Ga6N2P3As (space group P3m1) by DFT-r2SCAN -> wavenumber of the lowest-lying optical phonon at the Brillouin zone centre (negative if imaginary) 46.82 1/cm
Pb4Se3Te (space group Imm2) by MACE-MPA-0 (machine-learned potential) (remark: doubtful: it relaxed to a cell whose proportions differ from the given one's by over 8%) -> wavenumber of the lowest-lying optical phonon at the Brillouin zone centre (negative if imaginary) 17.43 1/cm
orthorhombic Ba$_{2}$MgCd$_{3}$Ge$_{4}$ (space group C222) by DFT-PBEsol -> wavenumber of the lowest-lying optical phonon at the Brillouin zone centre (negative if imaginary) 31.56 1/cm
orthorhombic Ga$_{2}$STe$_{2}$ (space group Imm2), at a pressure of 6 GPa by DFT-PBEsol -> wavenumber of the lowest-lying optical phonon at the Brillouin zone centre (negative if imaginary) 57.11 1/cm
In3GaAlAs5 (space group Imm2) by DFT-PBEsol -> wavenumber of the lowest-lying optical phonon at the Brillouin zone centre (negative if imaginary) 43.80 1/cm, κ$_{l}$,avg (300 K) 13.05 W m-1 K-1, mean κ$_{lat}$ of the monoisotopic crystal at T = 300 K 13.08 W m-1 K-1
tetragonal YC$_{2}$ (space group I4/mmm), (001) biaxial strain, ε$_{∥}$ = +2%, ε$_{⊥}$ = 0 by HISS -> wavenumber of the lowest-lying optical phonon at the Brillouin zone centre (negative if imaginary) 304.0 1/cm
Cu3Ga (space group Fm-3m) by DFT-PBEsol -> wavenumber of the lowest-lying optical phonon at the Brillouin zone centre (negative if imaginary) 156.6 1/cm
monoclinic Au$_{2}$SbSn (space group Pm) by DFT-PBEsol -> wavenumber of the lowest-lying optical phonon at the Brillouin zone centre (negative if imaginary) 40.75 1/cm, electron-phonon coupling parameter 0.706, conduction-electron mean free path at 300 K 7.080 nm
In7Sn2 (space group P-31m), +1.6% biaxial strain in the (11-20) plane by PET-OMat-S (machine-learned potential) -> wavenumber of the lowest-lying optical phonon at the Brillouin zone centre (negative if imaginary) 17.54 1/cm
Li2CaGeSe2S2 (space group Fmm2) by DFT-PBEsol -> wavenumber of the lowest-lying optical phonon at the Brillouin zone centre (negative if imaginary) 97.98 1/cm, direction-averaged optical dielectric constant 6.203, long-wavelength index of refraction (isotropic average) 2.490
trigonal Cd$_{2}$Be$_{2}$STe$_{3}$ (space group P3m1) by PET-MAD-S 1.6 (machine-learned potential) -> wavenumber of the lowest-lying optical phonon at the Brillouin zone centre (negative if imaginary) 21.62 1/cm
CsMgBr3 (space group No. 194) by DFT-PBEsol -> wavenumber of the lowest-lying optical phonon at the Brillouin zone centre (negative if imaginary) 29.66 1/cm
RbK2ReO4 (space group I-4) by LC-ωPBE -> wavenumber of the lowest-lying optical phonon at the Brillouin zone centre (negative if imaginary) 74.08 1/cm
monoclinic La$_{4}$S$_{2}$TeSeH$_{4}$ (space group C2/m), biaxially strained by +0.75% in the (010) plane by DFT-PBEsol -> wavenumber of the lowest-lying optical phonon at the Brillouin zone centre (negative if imaginary) 81.14 1/cm, direction-averaged optical dielectric constant 8.509, long-wavelength index of refraction (isotropic average) 2.917
VNi5 (space group P4/mmm) by MACE-MPA-0 (machine-learned potential) -> wavenumber of the lowest-lying optical phonon at the Brillouin zone centre (negative if imaginary) 102.5 1/cm
trigonal TaReS$_{3}$Te (space group P3m1) by HSE06+D3(BJ) -> wavenumber of the lowest-lying optical phonon at the Brillouin zone centre (negative if imaginary) 36.93 1/cm